Computed values

[HSE06] AlN (aluminum nitride), vacancy–C complex (Va_N–C_N): binding energy E_b for C_N^{×} + Va_N^{•••} -> (C_N-Va_N)^{•••} (positive means attraction) = 0.39 eV, binding energy E_b for C_N^{×} + Va_N^{••} -> (C_N-Va_N)^{••} (positive means attraction) = 1.08 eV, binding energy E_b for C_N^{×} + Va_N^{•} -> (C_N-Va_N)^{•} (positive means attraction) = 0.58 eV, binding energy E_b for C_N′ + Va_N^{•} -> (C_N-Va_N)^{×} (positive means attraction) = 0.77 eV, binding energy E_b for C_N′ + Va_N^{×} -> (C_N-Va_N)′ (positive means attraction) = 0.33 eV, binding energy E_b for C_N′ + Va_N′ -> (C_N-Va_N)′′ (positive means attraction) = -0.07 eV
[HISS] K2Li2PtO4 (C2/m): computed E_g = 4.00 eV
[r2SCAN+rVV10 with HSE06 band edges] Cd4Te3S (Pmn21), interstitial H, defect formation energy minimized over growth conditions: midgap formation energy = 1.56 eV
[r2SCAN] BaCa2O3 (barium calcium oxide) (P3): net spin moment = 0.00 μB per atom
[r2SCAN+rVV10] GaBaSbF (P4/nmm): shortest Ba–F distance = 2.70 Å, shortest Ga–Sb distance = 2.77 Å
[r2SCAN] Al2CO (P-4m2): average Bader volume per Al atom = 4.2 Å3, average Bader volume per C atom = 21.2 Å3, average Bader volume per O atom = 14.8 Å3
[r2SCAN+rVV10] NaH2I (Pmmn): hull distance = 43 meV atom⁻¹, cohesion energy = 2.51 eV atom⁻¹, theoretical density = 2.61 g/cc, spin-orbit-corrected formation energy per atom = -0.688 eV atom⁻¹
[r2SCAN+rVV10] amorphous Si17Te83 (remark: a learned potential made the glass): mass per unit volume = 5.06 g/cc